Within PET-OMat-S (machine-learned potential), AuNaCl₂ (No. 38) is found to have a cell volume of 185.9 Å³ and a number of formula units Z of 2.

Within r²SCAN+rVV10, Ge4TeF6 (R3) is found to have a cell volume (hexagonal axes, 33 atoms) of 624.0 Å³.

Within r2SCAN meta-GGA, Ga₄Ni₈Sc₃ (No. 225) is found to have a cell volume of 1604 Å³ and a number of atoms in the cell of 120.

BN (No. 187) was studied in DFT-LDA, where its cell volume (Z = 2) equals 34.60 Å³.

cubic CdS (No. 216) was studied in B3LYP, where its cell volume equals 213.1 Å³ and its number of formula units Z equals 4.

MgYAu2Ga2 (P-3m1) was studied in HSE06 hybrid DFT, where its cell volume (6 atoms) equals 116.5 Å³.

CaMgPd (Pnma) was studied in r2SCAN meta-GGA, where its cell volume equals 268.0 Å³, its number of atoms in the cell equals 12 and its volume per atom equals 22.33 Å³.

Lu₄₈Er₁₅Si (No. 187) was studied in DFT (PBEsol), where its cell volume equals 1760 Å³ and its number of formula units Z equals 1.

GaAl₂ScO₆ (No. 146) was studied in SevenNet-0 (machine-learned potential), where its cell volume (hexagonal axes) equals 295.1 Å³ and its number of atoms in the cell equals 30.

Within DFT (PBEsol), WHf₃ (No. 71) is found to have a cell volume of 158.6 Å³ and a number of atoms in the cell of 8.

Within DFT (PBEsol), Ga₂In₂PAs₃ (No. 6) is found to have a cell volume of 196.6 Å³ and a number of formula units Z of 1.

Within SevenNet-l3i5 (machine-learned potential), ordered Cs₀.₅Li₁.₅O (No. 164) is found to have a cell volume (6 atoms) of 123.7 Å³.

sodalite-type Al₆Sr₄O₁₂Te was studied in HSE06 hybrid DFT, where its cell volume equals 827.5 Å³, its number of formula units Z equals 2 and its volume per atom equals 17.99 Å³.

Within r2SCAN meta-GGA, V₂TiO₇ (No. 205) is found to have a cell volume of 628.4 Å³ and a number of formula units Z of 4.

Al₃PAsSb (No. 21) was studied in DFT (PBEsol), where its cell volume (24 atoms) equals 574.0 Å³.

ZnAlNO (Pmc21) was studied in DFT (PBEsol), where its cell volume equals 88.32 Å³ and its number of formula units Z equals 2.

L12 Ag₃Mg was studied in r2SCAN meta-GGA, where its cell volume equals 69.84 Å³ and its number of atoms in the cell equals 4.

Within DFT (PBEsol), In₂YNaI₆ (No. 146) is found to have a cell volume (hexagonal axes, 30 atoms) of 1232 Å³ and a volume per atom of 41.07 Å³.

Within PET-OMat-S (machine-learned potential), Sc2MnS4Cl2 (I4/mmm) is found to have a cell volume (18 atoms) of 513.0 Å³.

Within DFT (PBE), ordered InSb₀.₅P₀.₅ (No. 115) is found to have a cell volume (4 atoms) of 124.9 Å³.

Within optB88-vdW, D024 Pd₃Zr (No. 194) is found to have a cell volume (Z = 4) of 260.5 Å³ and a volume per atom of 16.28 Å³.

Within DFT (PBEsol), PtIrMg₄Si₂ (No. 187) is found to have a cell volume of 132.8 Å³, a number of formula units Z of 1 and a volume per atom of 16.60 Å³.

Within r2SCAN meta-GGA, CuCaAs₂ (No. 62) is found to have a cell volume (Z = 4) of 318.9 Å³.

InGaN₂ (No. 156) was studied in DFT (PBEsol), where its cell volume equals 53.41 Å³ and its number of formula units Z equals 1.